Simulation summary

r2SCAN+rVV10 gives KTcBr6Cl [P1] a unit cell volume (9 atoms) of 290.0 Å³. rev-vdW-DF2 gives PtTaS₂Te₂ [P2/m, monoclinic] a unit cell volume of 138.7 Å³ and a number of formula units Z of 1. r2SCAN+rVV10 predicts that RbAc2AsS2 [P-3m1] has a unit cell volume of 196.4 Å³ and a number of formula units Z of 1. r2SCAN gives PbPt₅Si [P4/mmm, tetragonal] a unit cell volume of 115.1 Å³ and a number of formula units Z of 1. MACE-MPA-0 (machine-learned potential) gives Sc3AuO6 [P-1] a unit cell volume of 118.8 Å³, a number of formula units Z of 1 and a volume per atom of 11.88 Å³. r2SCAN+rVV10 predicts that TaNaSe₂ [R3m, rhombohedral] has a unit cell volume (hexagonal axes) of 238.6 Å³ and a number of formula units Z of 3. PBEsol+D3(BJ) gives ZnNaSeH [R3̄m, rhombohedral] a unit cell volume (hexagonal axes, 24 atoms) of 408.7 Å³. PET-OMat-S (machine-learned potential) gives Ni₂RuSi₆ [I4/mmm, tetragonal] a unit cell volume (18 atoms) of 250.9 Å³. r2SCAN predicts that Lu₃GaO₆ [R3, rhombohedral] has a unit cell volume (hexagonal axes) of 374.3 Å³, a number of atoms in the cell of 30 and a volume per atom of 12.48 Å³. HSE06 predicts that Al₃Sc₆Cd₂Mg [C2/m, monoclinic] has a unit cell volume (24 atoms) of 497.7 Å³. r2SCAN gives PbSO₄ (lead sulfate) [Cmcm, orthorhombic] a unit cell volume (Z = 4) of 365.0 Å³. PET-MAD-S 1.6 (machine-learned potential) predicts that HfTiSi₄ [F222, orthorhombic] has a unit cell volume of 361.5 Å³ and a number of formula units Z of 4. r2SCAN gives Pb2CPNIBr [Pm] a unit cell volume (14 atoms) of 412.0 Å³ and a volume per atom of 29.43 Å³. PET-OMat-S (machine-learned potential) predicts that Rh₃Mn₂Cd [P4/mmm, tetragonal] has a unit cell volume (6 atoms) of 89.12 Å³. LDA gives Al₂PdLi [Fm3̄m, cubic] a unit cell volume of 215.8 Å³ and a number of atoms in the cell of 16. r2SCAN predicts that Pd₂₀Na₃P₆ [Fm3̄m, cubic] has a unit cell volume of 1763 Å³ and a number of formula units Z of 4.